Computed values

Sc3ZrTiN5 [I4mm]
functional: GGA-PBEsol
unit cell volume: 217.4 Å³
number of formula units Z: 2

Ru3PdGa4 [Pmmm]
functional: r²SCAN
unit cell volume: 109.4 Å³
number of formula units Z: 1

Sr2IrZn [Amm2, orthorhombic]
functional: r2SCAN+rVV10
unit cell volume: 218.5 Å³
number of formula units Z: 2
volume per atom: 27.31 Å³

TmMgZn [P-62m, hexagonal]
functional: GGA-PBE
unit cell volume: 198.7 Å³
number of formula units Z: 3

NbWGeC3 [P3m1, trigonal]
functional: PET-MAD-S 1.6 (machine-learned potential)
unit cell volume: 78.22 Å³
number of formula units Z: 1
volume per atom: 13.04 Å³

IrCuZnGa [I-4m2]
functional: r²SCAN
unit cell volume (Z = 2): 106.3 Å³
volume per atom: 13.28 Å³

Rb2CuAuBr6 [P21/c, monoclinic]
functional: HSEsol
unit cell volume: 639.0 Å³
number of atoms in the cell: 20

NaBiSe2 [C2/c]
functional: r2SCAN+rVV10
unit cell volume (16 atoms): 422.6 Å³

Ti5Be2B8 [Amm2, orthorhombic]
functional: r²SCAN
unit cell volume: 268.5 Å³
number of atoms in the cell: 30

BaSrTaNbO6 [F-43m, cubic]
functional: SCAN+rVV10
unit cell volume: 533.7 Å³
number of formula units Z: 4

CaMnAs2O7 [P21/c]
functional: r2SCAN+U
unit cell volume: 610.3 Å³
number of atoms in the cell: 44

β-tungsten monoboride [Cmcm, orthorhombic]
functional: r²SCAN
unit cell volume (8 atoms): 82.76 Å³
volume per atom: 10.35 Å³

Cu2SnS3 [Cc]
functional: GGA-PBE
unit cell volume: 494.7 Å³
number of atoms in the cell: 24
volume per atom: 20.61 Å³

Sc2InYN4 [R-3m]
functional: DFT-LDA
unit cell volume (hexagonal axes): 286.9 Å³
number of formula units Z: 3
volume per atom: 11.95 Å³

KTl3CrF5 [R-3m, rhombohedral]
functional: r2SCAN+U
unit cell volume (hexagonal axes): 610.5 Å³
number of atoms in the cell: 30

Ni5InP [P4/mmm, tetragonal]
functional: vdW-DF2
unit cell volume: 95.33 Å³
number of atoms in the cell: 7

Ca2ZnOsO6 [P21/c]
functional: r²SCAN
unit cell volume (Z = 2): 230.6 Å³

TaVSi2P2 [P4mm]
functional: BEEF-vdW
unit cell volume (Z = 1): 85.49 Å³

Sn3SbO4F3 [R3, rhombohedral]
functional: GGA-PBEsol
unit cell volume (hexagonal axes): 586.8 Å³
number of formula units Z: 3

arsenious oxide [P-3m1, trigonal]
functional: GGA-PBE
unit cell volume (Z = 1): 59.54 Å³
volume per atom: 11.91 Å³

Cr2In [I4/mmm]
functional: PET-OMat-S (machine-learned potential)
unit cell volume (Z = 2): 88.90 Å³

Cu3NiO4 [Pmma, orthorhombic]
functional: r2SCAN+U
unit cell volume (16 atoms): 159.5 Å³

ordered Sn0.75Ge0.25O2 [P2, monoclinic]
functional: rSCAN
unit cell volume (12 atoms): 133.6 Å³

cadmium niobate [C2/m, monoclinic]
functional: r²SCAN
unit cell volume (22 atoms): 340.7 Å³

YScN2 [P4/mmm, tetragonal]
functional: RPBE
unit cell volume (4 atoms): 54.10 Å³

NbWCAs [Pmma, orthorhombic]
functional: GGA-PBEsol
unit cell volume: 111.8 Å³
number of atoms in the cell: 8

Y2CoAl4Ge2 [I4/mmm, tetragonal]
functional: r²SCAN
unit cell volume: 329.0 Å³
number of atoms in the cell: 18

Ga3AlPAs3 [Cm]
functional: GGA-PBE
unit cell volume (16 atoms): 367.1 Å³

BaCaBiAmO6 [P-1, triclinic]
functional: r²SCAN
unit cell volume (20 atoms): 316.0 Å³
volume per atom: 15.80 Å³

AlB2-type chromium diboride
functional: DFT-LDA
unit cell volume: 21.46 Å³
number of atoms in the cell: 3

Li2AuSb [F-43m, cubic]
functional: r2SCAN+rVV10
unit cell volume (16 atoms): 277.6 Å³

anhydrous beryllium sulfate [I-4, tetragonal]
functional: r²SCAN
unit cell volume (12 atoms): 139.6 Å³